With r²SCAN with the coupling to phonons, we obtain for Cs3Ag7 in #65 a r2SCAN electronic specific heat coefficient γ, including any spin-orbit correction of 9.04 mJ/(mol K²).

Calculations on Nb3Al2C in #213 with r²SCAN with the coupling to phonons yield a r2SCAN electronic specific heat coefficient γ, including any spin-orbit correction of 5.37 mJ/(mol K²).

Calculations on Ba3Nb2O7 in #139 with r²SCAN with the coupling to phonons yield a r2SCAN electronic specific heat coefficient γ, including any spin-orbit correction of 7.59 mJ/(mol K²).

Calculations on Ti3GeN in #63 with r²SCAN with the coupling to phonons yield a r2SCAN electronic specific heat coefficient γ, including any spin-orbit correction of 7.17 mJ/(mol K²).

With r²SCAN with the coupling to phonons, we obtain for Ti4N3 in #65 (spin-orbit: if heavy) a r2SCAN electronic specific heat coefficient γ, including any spin-orbit correction of 12.49 mJ/(mol K²).

With r²SCAN with the coupling to phonons, we obtain for V3BN in #62 a r2SCAN electronic specific heat coefficient γ, including any spin-orbit correction of 9.11 mJ/(mol K²).

Calculations on Li6BaPt6 in #71 with Eliashberg theory (on r²SCAN's linear response, with PBEsol's spin-orbit correction) yield a r2SCAN electronic specific heat coefficient γ, including any spin-orbit correction of 11.32 mJ/(mol K²), a superconducting transition temperature from anisotropic Eliashberg theory in r2SCAN, including any correction for spin-orbit coupling of 0.0 K, an EPC constant λ (r2SCAN, SOC-corrected where applicable) of 0.28, a r2SCAN superconducting transition temperature from isotropic Eliashberg theory including any spin-orbit correction of 0.0 K, a λ × mean-squared phonon energy of 84 meV² and a r2SCAN logarithmically averaged phonon energy ħω_log, with the spin-orbit coupling correction if any of 12.1 meV.

Calculations on Cs2In7Sb in P-4m2 with Eliashberg theory (on r²SCAN's linear response, with PBEsol's spin-orbit correction) yield a r2SCAN electronic specific heat coefficient γ, including any spin-orbit correction of 15.96 mJ/(mol K²), a superconducting transition temperature from anisotropic Eliashberg theory in r2SCAN, including any correction for spin-orbit coupling of 1.8 K, an electron-phonon coupling parameter λ_el-ph of 0.69, a r2SCAN superconducting transition temperature from isotropic Eliashberg theory including any spin-orbit correction of 1.7 K, a spread of the SC gap Δ(k) over the FS (r2SCAN, incl. any SOC correction) of 30 % and a clean-limit London penetration depth (r2SCAN, with any spin-orbit correction) of 75 nm.

Calculations on Zr2CN in R-3m with r²SCAN with the coupling to phonons yield a r2SCAN electronic specific heat coefficient γ, including any spin-orbit correction of 3.48 mJ/(mol K²).

With r²SCAN with the coupling to phonons, we obtain for yttrium monoxide in #166 a r2SCAN electronic specific heat coefficient γ, including any spin-orbit correction of 0.93 mJ/(mol K²).

With Eliashberg theory (on r²SCAN's linear response, with PBEsol's spin-orbit correction), we obtain for Y5Sb4S in I4/m a r2SCAN electronic specific heat coefficient γ, including any spin-orbit correction of 6.16 mJ/(mol K²), a superconducting transition temperature from anisotropic Eliashberg theory in r2SCAN, including any correction for spin-orbit coupling of 0.0 K, an electron-phonon coupling parameter λ_el-ph of 0.20, a superconducting critical temperature T_c from the isotropic Eliashberg equations of 0.0 K, a λ⟨ω²⟩ (r2SCAN, with any SOC correction) of 56 meV² and a r2SCAN logarithmically averaged phonon energy ħω_log, with the spin-orbit coupling correction if any of 14.2 meV.

With r²SCAN with the coupling to phonons, we obtain for NiAl3 in Pnma a r2SCAN electronic specific heat coefficient γ, including any spin-orbit correction of 3.41 mJ/(mol K²).

With Eliashberg theory (on r²SCAN's linear response, with PBEsol's spin-orbit correction), we obtain for Th3Cu4Si4 in #71 a r2SCAN electronic specific heat coefficient γ, including any spin-orbit correction of 23.18 mJ/(mol K²), a superconducting transition temperature from anisotropic Eliashberg theory in r2SCAN, including any correction for spin-orbit coupling of 1.1 K, an electron-phonon coupling parameter λ_el-ph of 0.47, a superconducting critical temperature T_c from the isotropic Eliashberg equations of 0.8 K, a clean-limit London penetration depth (r2SCAN, with any spin-orbit correction) of 78 nm and a clean-limit coherence length (r2SCAN, with any SOC correction) of 387 nm.

With r²SCAN with the coupling to phonons, we obtain for ScZr2 in #166 (spin-orbit: if heavy) a r2SCAN electronic specific heat coefficient γ, including any spin-orbit correction of 16.38 mJ/(mol K²).

With r²SCAN with the coupling to phonons, we obtain for Li2LaGa4 in #166 a r2SCAN electronic specific heat coefficient γ, including any spin-orbit correction of 4.41 mJ/(mol K²).

Calculations on Hf8N5 in #115 with Eliashberg theory (on r²SCAN's linear response, with PBEsol's spin-orbit correction) yield a r2SCAN electronic specific heat coefficient γ, including any spin-orbit correction of 18.72 mJ/(mol K²), a superconducting transition temperature from anisotropic Eliashberg theory in r2SCAN, including any correction for spin-orbit coupling of 3.1 K, an electron-phonon coupling parameter λ_el-ph of 0.60, a superconducting critical temperature T_c from the isotropic Eliashberg equations of 2.6 K, a spread of the SC gap Δ(k) over the FS (r2SCAN, incl. any SOC correction) of 64 % and a clean-limit London penetration depth (r2SCAN, with any spin-orbit correction) of 76 nm.

Calculations on Ti3C2N in #164 (spin-orbit: if heavy) with r²SCAN with the coupling to phonons yield a r2SCAN electronic specific heat coefficient γ, including any spin-orbit correction of 4.03 mJ/(mol K²).

With r²SCAN with the coupling to phonons, we obtain for Ti3GaC2 in P63/mmc a r2SCAN electronic specific heat coefficient γ, including any spin-orbit correction of 4.83 mJ/(mol K²).

Calculations on Nb2CS MAX phase in #194 with r²SCAN with the coupling to phonons yield a r2SCAN electronic specific heat coefficient γ, including any spin-orbit correction of 8.34 mJ/(mol K²).

Calculations on Sr4GaSi3 in Amm2 (spin-orbit: if heavy) with r²SCAN with the coupling to phonons yield a r2SCAN electronic specific heat coefficient γ, including any spin-orbit correction of 4.59 mJ/(mol K²).